First-principles data

r2SCAN+rVV10 shifted to the HSE06 gap gives RbPbP in P3m1 a refractive index for 589 nm light polarised normal to the c axis of 3.81 and a c-axis refractive index at 589 nm of 2.75.
r2SCAN+rVV10 shifted to the HSE06 gap gives KZnAsSe3 in P2_1/m a refractive index at 4° from [001] at a wavelength of 589 nm of 2.77, a RI at 589 nm (almost normal to the bc plane) of 3.51 and an index of refraction along b at a wavelength of 589 nm of 4.03.
r2SCAN+rVV10 shifted to the HSE06 gap predicts that SmTbBr3 in C2/m has a refractive index at 589 nm normal to the bc plane of 1.95, a c-axis refractive index at 589 nm of 2.53 and an index of refraction along b at a wavelength of 589 nm of 2.54.
r2SCAN+rVV10 shifted to the HSE06 gap gives Rb2CeY2S6 in C2/m a refractive index along c* at a wavelength of 589 nm of 2.12, a n (E ∥ a, λ = 589 nm) of 2.38 and an index of refraction along b at a wavelength of 589 nm of 2.39.